Computed values

Al$_{3}$NAsSb (P3m1, #156) was studied in DFT (PBEsol), where its unit cell volume (6 atoms) equals 119.0 Å³ and its volume per atom equals 19.83 Å³. Within DFT (PBE), Ir$_{3}$Se$_{8}$ (R-3, #148) is found to have a unit cell volume (hexagonal axes) of 671.0 Å³ and a number of formula units Z of 3. Within r2SCAN+rVV10, PrPS (Pnma, #62) is found to have a unit cell volume of 536.2 Å³ and a number of formula units Z of 8. Within r2SCAN meta-GGA, GaIn$_{2}$F$_{5}$ (P4/mmm, #123) is found to have a unit cell volume of 148.4 Å³, a number of formula units Z of 1 and a volume per atom of 18.55 Å³. Within r2SCAN meta-GGA, GaY$_{2}$Lu$_{3}$N$_{6}$ (P-6m2, #187) is found to have a unit cell volume (12 atoms) of 186.0 Å³. Ag2PdAl (P4mm) was studied in r2SCAN meta-GGA, where its unit cell volume equals 1265 Å³ and its number of formula units Z equals 20. ReMoS$_{2}$Se$_{2}$ (P-6m2, #187) was studied in rev-vdW-DF2, where its unit cell volume (6 atoms) equals 112.1 Å³. Within r2SCAN+rVV10, ZnKAs (P-6m2, #187) is found to have a unit cell volume (3 atoms) of 77.58 Å³ and a volume per atom of 25.86 Å³.